First-principles data

Q: What does hybrid DFT (HSE06) give for the monoclinic tungsten trioxide (1 0 2̄) surface [No. 14] (W termination above O, from the bulk band edges)?
A: The VBM depth below vacuum is 9.4 eV.

Task: estimate the hybrid DFT (HSE06) result for AgIn₁₆Ga₁₅Sb₃₂ [No. 119].
Answer: computed bandgap energy 0.0 eV

Q: What does r²SCAN+rVV10 give for Sc₅Sb₄Te [No. 71]?
A: The formation enthalpy is -1.2 eV/atom.

Task: estimate the CAM-B3LYP result for In6WO12 [R-3] (+1.5% biaxial strain in the (11-20) plane).
Answer: computed bandgap energy 6.6 eV

Q: What does DFT (r2SCAN) give for Nb2Fe3Sn [P63/mmc]?
A: The Fermi-level density of states g(EF) in the presence of SOC is 0.64 per eV per atom.

Q: What does DFT (LDA) give for LaIrGe3 [I4mm]?
A: The DOS near EF (about ±0.2 eV) is 0.307 states/eV per atom.

Q: What does r²SCAN+rVV10 with HSE06 band edges give for R3c Ag3AsS3(11-20) on Fm-3m PbS(100)?
A: The hole barrier from Ag₃AsS₃ into PbS is -0.45 eV.

Task: estimate the r²SCAN on a learned potential's paths result for Ag migration by the vacancy mechanism in delafossite AgAlO2 [R-3m] (charge: 1, path: the easiest).
Answer: migration energy ΔEm 0.65 eV

Task: estimate the DFT (r2SCAN) result for a substitutional gold dopant complexed with a substitutional sulfur dopant in Si (silicon).
Answer: complex binding energy (Au_Si× + S_Si• ⇌ (Au_Si–S_Si)•, isolated defects minus complex) 1.61 eV, complex binding energy (Au_Si′ + S_Si• ⇌ (Au_Si–S_Si)×, isolated defects minus complex) 1.78 eV and complex binding energy (Au_Si′ + S_Si× ⇌ (Au_Si–S_Si)′, isolated defects minus complex) 1.60 eV

Q: What does SevenNet-l3i5 (machine-learned potential) give for NbPtGe [No. 187]?
A: The K0 is 182 GPa.

Task: estimate the DFT (r2SCAN) result for CaCo₂P₂ [No. 164].
Answer: imaginary part of the interband dielectric function at 3 eV 4.5 and imaginary part of the interband dielectric function at 5 eV 7.1

Task: estimate the MS1 result for MgTi₄Co₅ [No. 123] (remark: doubtful).
Answer: average volume per atom 14 Å³ per atom

Q: What does r²SCAN with spin–orbit coupling give for MnSnTeO₆ [No. 163]?
A: The magnetocrystalline anisotropy K is -0.15 MJ/m³ and the magnetocrystalline energy is -0.11 meV per magnetic atom.

Task: estimate the DFT (r2SCAN) result for Sc₅Sb₃S [No. 193].
Answer: nearest-neighbour Sc–S distance 2.61 Å and nearest-neighbour Sc–Sb distance 2.95 Å

Q: What does r²SCAN+rVV10 give for strontium oxide (110) covered by iridium(001)?
A: The interfacial distance is 2.41 Å.

Task: estimate the r²SCAN+rVV10 result for Cs₂O (cesium oxide) [No. 164].
Answer: density 4.81 g/cm³ and E_coh per atom 2.66 eV/atom
As measured, Cs2O (CdCl2 type, R-3m) has a density of 4.69 g/cm³ (pycnometric). As measured, Cs2O (R-3m) has a cohesive energy of 2.58 eV per atom (heats of formation).